Calculated properties

Crystal	Space group	Case	measured	Functional	Result
zirconium titanium oxide ZrTiO4	Pc	in the HfZrO4 lattice	-	PET-OMat-S (machine-learned potential)	lowest optical phonon at the zone centre (negative if imaginary) 84.48 cm⁻¹
W3Se2S4	P-6m2	-	-	r2SCAN and r2SCAN+rVV10	electronic permittivity 10.6; ionic permittivity 0.06; refractive index 3.25; birefringence 1.403; reflectance below the gap 0.281; electronic polarisability 31.9 Å³ per formula unit
BaCuSO	Pmmm	-	-	DFT (PBEsol)	formation energy -1.15 eV/atom
La3YSc3Se8	R-3m	-	-	r2SCAN+rVV10	field gradient Vzz (La) -2.46 ×10²¹ V/m²; field gradient's asymmetry (La) 0.45; quadrupole coupling size (La) 12.2 MHz; highest NQR line (La) 2.57 MHz; field gradient Vzz (Y) 0.40 ×10²¹ V/m²; field gradient's asymmetry (Y) 0.00
ScHfRuIr	Imm2	-	-	DFT (r2SCAN)	volume 16.7 Å³/atom
magnesium platinum molybdenum oxide MgPtMoO6	P-1	-	-	r2SCAN+rVV10	net magnetic moment 0.00 μB/atom
scandium manganese phosphide ScMn3P3	R3m	-	-	r2SCAN+rVV10	volume 16.8 Å³/atom
AgIn(BF4)2	P-3	-	-	r2SCAN shifted to the HSE06 gap	refractive index at 589 nm (across c) 1.50; refractive index at 589 nm (along c) 1.52
Ba-Mg compound BaMg3	Fm-3m	-	-	DFT (r2SCAN)	unscreened plasma energy of free electrons 3.06 eV; lowest plasmon 9.59 eV; plasmonic quality −ε1/ε2 at 633 nm 0.20; sunlight absorbed by an opaque piece 40 %; daylight through a 10 nm film 23 %; mean interband ε2 from 800 to 2500 nm 28
h-BN	-	-1.2% uniaxial deformation along [1-100]	unstrained BN (hexagonal B12, P63/mmc): a = 2.52, c = 6.7 Å; unstrained BN (hexagonal, P63/mmc): density 2.29 g/cm³ (specific gravity, displacement)	r2SCAN+rVV10	lattice constant a 2.481 Å; lattice constant c 6.525 Å; density 2.353 g/cm³; mean distance to the nearest neighbour 1.431 Å; shortest distance from N to its first shell of neighbours 1.431 Å; longest distance from N to its first shell of neighbours 1.441 Å
Y-Pd-Au compound Y2PdAu	P21/m	-	-	DFT (r2SCAN)	interband ε2 (0.5 eV) 53; interband ε2 (0.75 eV) 56; interband ε2 (1 eV) 35; interband ε2 (1.25 eV) 27; interband ε2 (1.5 eV) 18; interband ε2 (2 eV) 10
yttrium palladium oxide Y2PdO4	Pbca	-	-	r2SCAN shifted to the HSE06 gap	refractive index at long wavelengths 2.31; electronic permittivity 5.35; refractive index at 589 nm 2.55; birefringence at long wavelengths 0.447; birefringence at 589 nm 0.732; onset of direct absorption at 1 per μm 2.64 eV